First-principles data

At the HSE level, the (010) surface of ZnTa2Ti2 (space group Fmmm) (film thickness 4.3 Å) (remark: doubtful: it includes the strain energy of another functional's geometry) shows a surface energy of 2.06 J/m2.